Calculated properties

| crystal | space group | case | method | result |
|---|---|---|---|---|
| LaMgGaGe2 | P3m1 | - | r²SCAN | La 5d electron count per atom (filled states) 2.1; mean energy of the filled lanthanum 5d states measured from the Fermi level -2.72 eV; La 4f electron count per atom (filled states) 0.2; mean energy of the filled lanthanum 4f states measured from the Fermi level -1.57 eV; Ga 4s electron count per atom (filled states) 1.1; mean energy of the filled gallium 4s states measured from the Fermi level -6.99 eV |
| Ti2TaPd3Ge3 | Amm2 | - | PBEsol | lowest Γ-point phonon frequency excluding acoustic modes (imaginary reported as negative) 95.32 cm^-1 |
| PaCsN$_{2}$ | R$\bar{3}$m | - | r2SCAN shifted to the HSE06 gap | ordinary index n$_{o}$ at 589 nm (E ⊥ c) 2.69; refractive index for 589 nm light polarised parallel to the c-axis 2.42 |
| AuNa$_{2}$Sb | Cmcm | point defect Sn$_{\mathrm{Sb}}$, growth conditions most conducive to defect formation | r2SCAN+rVV10 with HSE06 band edges | E$_{form}$ (E$_{F}$ at midgap) 0.68 eV |
| PdIrZr$_{4}$ | P4/mcc | - | r²SCAN | g(E$_{F}$) 1.04 per eV per atom |
| Zn$_{11}$AuY | C2/m | - | r²SCAN | L* value 83; a* value 2; b* value -2; C*$_{ab}$ 3 |
| tin(IV) sulfite (Sn(SO$_{3}$)$_{2}$) | P2$_{1}$/c | holes | HSE06 with spin–orbit coupling | 300 K Seebeck coefficient when doped to 1e+18 carriers per cubic centimeter 606 uV/K; 300 K Seebeck coefficient when doped to 1e+19 carriers per cubic centimeter 408 uV/K; 300 K Seebeck coefficient when doped to 1e+20 carriers per cubic centimeter 217 uV/K; 300 K Seebeck coefficient when doped to 1e+21 carriers per cubic centimeter 67 uV/K |
| VSc$_{3}$N$_{4}$ | Cmmm | - | r²SCAN | formation energy from the elements -1.9 eV atom⁻¹ |
| Ni7Rh2Pd | P-1 | - | r²SCAN | magnetization M 0.8 μB/atom |
| InScSe$_{2}$ | P6$_{3}$/mmc | (0001) biaxial strain, ε = -2% | evGW@r2SCAN | calculated lowest direct band-gap energy E$_{dir}$ 2.539 eV |
| Zr$_{2}$Ba$_{3}$Se$_{7}$ | I4/mmm | - | r2SCAN+rVV10 | formation energy from the elements -2.0 eV atom⁻¹ |
| WMo4Rh5 | P4/mmm | - | PBEsol | elastic constant C$_{33}$ 507.5 GPa; elastic constant C$_{44}$ 203.7 GPa; isotropic Poisson ratio (VRH) 0.266 |